{"formula": "Mg2InSbO6", "sg": "R3", "case": "conduction electrons", "xc": "r2SCAN+SOC", "highest power factor over relaxation time (300 K) [×10¹⁰ W/(m K² s)]": 2.4, "highest power factor over relaxation time (600 K) [×10¹⁰ W/(m K² s)]": 6.5, "highest power factor over relaxation time (900 K) [×10¹⁰ W/(m K² s)]": 12}
{"formula": "BeGeAsP", "sg": "I2_12_12_1", "case": "hole carriers", "xc": "HSE06+SOC", "highest power factor over relaxation time (300 K) [×10¹⁰ W/(m K² s)]": 9.3, "highest power factor over relaxation time (600 K) [×10¹⁰ W/(m K² s)]": 33, "highest power factor over relaxation time (900 K) [×10¹⁰ W/(m K² s)]": 64}
{"formula": "Cu2MgSiSe2S2", "sg": "C2", "case": "holes", "xc": "HSE06+SOC", "highest power factor over relaxation time (300 K) [×10¹⁰ W/(m K² s)]": 20, "highest power factor over relaxation time (600 K) [×10¹⁰ W/(m K² s)]": 55, "highest power factor over relaxation time (900 K) [×10¹⁰ W/(m K² s)]": 80}
{"formula": "3R-WS2", "sg": "R3m", "case": "electrons", "xc": "HSE06+SOC", "highest power factor over relaxation time (300 K) [×10¹⁰ W/(m K² s)]": 23, "highest power factor over relaxation time (600 K) [×10¹⁰ W/(m K² s)]": 65, "highest power factor over relaxation time (900 K) [×10¹⁰ W/(m K² s)]": 110}
{"formula": "diindium pentatelluride", "sg": "C2/m", "case": "conduction electrons", "xc": "HSE06+SOC", "highest power factor over relaxation time (300 K) [×10¹⁰ W/(m K² s)]": 6.1, "highest power factor over relaxation time (600 K) [×10¹⁰ W/(m K² s)]": 18, "highest power factor over relaxation time (900 K) [×10¹⁰ W/(m K² s)]": 33}
{"formula": "CaP2", "sg": "P2_1/c", "case": "hole carriers", "xc": "HSE06+SOC", "highest power factor over relaxation time (300 K) [×10¹⁰ W/(m K² s)]": 4.2, "highest power factor over relaxation time (600 K) [×10¹⁰ W/(m K² s)]": 11, "highest power factor over relaxation time (900 K) [×10¹⁰ W/(m K² s)]": 18}
{"formula": "NaCa4(BO3)3", "sg": "Ama2", "case": "hole carriers", "xc": "r2SCAN+SOC", "remark": "The holes are so heavy that they may hop rather than move in bands, which the calculation assumes", "highest power factor over relaxation time (300 K) [×10¹⁰ W/(m K² s)]": 5.9, "highest power factor over relaxation time (600 K) [×10¹⁰ W/(m K² s)]": 4.6, "highest power factor over relaxation time (900 K) [×10¹⁰ W/(m K² s)]": 3.7}
{"formula": "Cu2GaBSe4", "sg": "I-4", "case": "hole carriers", "xc": "HSE06+SOC", "highest power factor over relaxation time (300 K) [×10¹⁰ W/(m K² s)]": 9.9, "highest power factor over relaxation time (600 K) [×10¹⁰ W/(m K² s)]": 35, "highest power factor over relaxation time (900 K) [×10¹⁰ W/(m K² s)]": 59}
{"formula": "AgIn2AsTe2", "sg": "I-4m2", "case": "conduction electrons", "xc": "HSE06+SOC", "highest power factor over relaxation time (with a coefficient of at least 100 microvolt per K, 900 K) [×10¹⁰ W/(m K² s)]": 4.7}
{"formula": "1:2 ordered perovskite barium zinc tantalum oxide", "case": "conduction electrons", "xc": "HSE06+SOC", "highest power factor over relaxation time (300 K) [×10¹⁰ W/(m K² s)]": 10, "highest power factor over relaxation time (600 K) [×10¹⁰ W/(m K² s)]": 30, "highest power factor over relaxation time (900 K) [×10¹⁰ W/(m K² s)]": 49}
{"formula": "Mg3(BO3)(OH)3", "sg": "P63/m", "case": "electrons", "xc": "r2SCAN+SOC", "highest power factor over relaxation time (300 K) [×10¹⁰ W/(m K² s)]": 3.4, "highest power factor over relaxation time (600 K) [×10¹⁰ W/(m K² s)]": 8.1, "highest power factor over relaxation time (900 K) [×10¹⁰ W/(m K² s)]": 12}
{"formula": "Li7VN4", "sg": "P42/nmc", "case": "electrons", "xc": "r2SCAN+SOC", "highest power factor over relaxation time (300 K) [×10¹⁰ W/(m K² s)]": 6.2, "highest power factor over relaxation time (600 K) [×10¹⁰ W/(m K² s)]": 16, "highest power factor over relaxation time (900 K) [×10¹⁰ W/(m K² s)]": 25}
{"formula": "Na2HPO4·H2O", "sg": "P-1", "case": "conduction electrons", "xc": "HSE06+SOC", "highest power factor over relaxation time (300 K) [×10¹⁰ W/(m K² s)]": 3.0, "highest power factor over relaxation time (600 K) [×10¹⁰ W/(m K² s)]": 8.3, "highest power factor over relaxation time (900 K) [×10¹⁰ W/(m K² s)]": 15}
{"formula": "AuInSnSe3", "sg": "Cmcm", "case": "holes", "xc": "r2SCAN+SOC", "remark": "The undoped crystal's own electrons and holes change the coefficient by 10 μV/K or more up to 10¹⁹ per cm³ at 600 K and up to 10¹⁹ at 900 K, and the second set's often at heavier doping and lower temperature too. Those values hang on the gap, and on giving electrons and holes the same relaxation time. r2SCAN usually makes a gap too narrow. HSE06 gives these bands a gap of 0.63 eV", "highest power factor over relaxation time (300 K) [×10¹⁰ W/(m K² s)]": 6.0, "highest power factor over relaxation time (600 K) [×10¹⁰ W/(m K² s)]": 13, "highest power factor over relaxation time (900 K) [×10¹⁰ W/(m K² s)]": 19}
{"formula": "indium trichloride", "sg": "C2/m", "case": "conduction electrons", "xc": "r2SCAN+SOC", "highest power factor over relaxation time (300 K) [×10¹⁰ W/(m K² s)]": 6.0, "highest power factor over relaxation time (600 K) [×10¹⁰ W/(m K² s)]": 14, "highest power factor over relaxation time (900 K) [×10¹⁰ W/(m K² s)]": 20}
{"formula": "ZrTe5", "sg": "Cmcm", "case": "electrons", "xc": "r2SCAN+SOC", "remark": "The undoped crystal's own electrons and holes change the coefficient by 10 μV/K or more up to 10¹⁹ per cm³ at 300 K, up to 10²⁰ at 600 K and up to 10²⁰ at 900 K, and the second set's often at heavier doping and lower temperature too. Those values hang on the gap, and on giving electrons and holes the same relaxation time. r2SCAN usually makes a gap too narrow. HSE06 gives these bands a gap of 0.07 eV", "highest power factor over relaxation time (600 K) [×10¹⁰ W/(m K² s)]": 130, "highest power factor over relaxation time (900 K) [×10¹⁰ W/(m K² s)]": 150}
{"formula": "Sr7H12Br2", "sg": "P-6", "case": "conduction electrons", "xc": "r2SCAN+SOC", "highest power factor over relaxation time (300 K) [×10¹⁰ W/(m K² s)]": 11, "highest power factor over relaxation time (600 K) [×10¹⁰ W/(m K² s)]": 27, "highest power factor over relaxation time (900 K) [×10¹⁰ W/(m K² s)]": 34}
{"formula": "BaAg2MgV2O8", "sg": "P-3", "case": "hole carriers", "xc": "r2SCAN+SOC", "highest power factor over relaxation time (300 K) [×10¹⁰ W/(m K² s)]": 30, "highest power factor over relaxation time (600 K) [×10¹⁰ W/(m K² s)]": 34, "highest power factor over relaxation time (900 K) [×10¹⁰ W/(m K² s)]": 32}
{"formula": "DyAgTe2", "sg": "P-421m", "case": "holes", "xc": "HSE", "highest power factor over relaxation time (300 K) [×10¹⁰ W/(m K² s)]": 8.2, "highest power factor over relaxation time (600 K) [×10¹⁰ W/(m K² s)]": 31, "highest power factor over relaxation time (900 K) [×10¹⁰ W/(m K² s)]": 63}
{"formula": "Sr2Pd3O8", "sg": "R-3m", "case": "holes", "xc": "HSE06+SOC", "highest power factor over relaxation time (300 K) [×10¹⁰ W/(m K² s)]": 7.6, "highest power factor over relaxation time (600 K) [×10¹⁰ W/(m K² s)]": 13, "highest power factor over relaxation time (900 K) [×10¹⁰ W/(m K² s)]": 17}